Simulation summary

GGA-PBEsol gives Ni5Co4Fe4 (I4/m) a single-crystal elastic constant C13 of 186.6 GPa, a single-crystal elastic constant C33 of 293.4 GPa, a single-crystal elastic constant C44 of 143.2 GPa, a maximum atom-resolved spin moment of 2.671 μ_B, a Poisson's ratio from the Hill-averaged bulk and shear moduli of 0.308 and a longitudinal sound velocity v_l (polycrystalline) of 6.263 km/s.
GGA-PBEsol gives Zn2HgCdTe4 (P-42m) a single-crystal elastic constant C13 of 38.33 GPa, a single-crystal elastic constant C33 of 61.80 GPa, a single-crystal elastic constant C44 of 25.06 GPa, a Poisson's ratio from the Hill-averaged bulk and shear moduli of 0.324, a longitudinal sound velocity v_l (polycrystalline) of 3.306 km/s and a transverse wave speed c_T in a polycrystalline solid of 1.686 km/s.